DFT results

1. tetragonal HfO2: r2SCAN+rVV10 computed max. energy gap near E_F 5.176 eV, computed gap between the highest occupied and lowest unoccupied levels 5.176 eV [lab value: HfO2 (phase not stated): band gap = 5.8 eV (approximate)]
2. TlSr2FeO5 in Cmc21: r2SCAN+U O 2p orbital occupancy per atom 5.2, oxygen 2p band centre (filled states only, valence band top at zero) -1.78 eV
3. Cr2CoLi2O6 in C2/m: r2SCAN+U magnetic polarization J 0.57 T, DOS spin polarization at E_F 100 %
4. C14H10IN in Cc: r2SCAN+rVV10 hole effective mass at 2° from the normal to the bc plane 3.0 m_e, m* of holes at 2° from the c-axis 18 m_e